| Crystal | Space group | Method | States at the Fermi level [per eV per atom] |
|---|---|---|---|
| CrNbSe4 | P-6m2 | r2SCAN+rVV10 | 0.29 |
| Ti₂S₃ | P3̄1c | r2SCAN | 0.60 |
| InIrSc₂ | P4/mmm | r2SCAN | 0.51 |
| Ga₄LaBa | Immm | r2SCAN | 0.51 |
| Cu₃Zr₂Mg | P3̄m1 | r2SCAN | 0.53 |
| Ti₂TeS₂ | P2₁/m | r2SCAN | 0.082 |
| B2 LiMg | Pm-3m | r2SCAN | 0.39 |
| MnCoRuZn | F-43m | r2SCAN | 0.82 |
| AlPdIrMn | I4̄m2 | r2SCAN | 0.14 |
| Pd₂NbTi | P4/mmm | r2SCAN | 1.04 |
| Au₂Cu₂PtPd₂ | C2/m | r2SCAN | 0.48 |
| Mg2Ni3IrSi4 | P-4m2 | r2SCAN | 0.31 |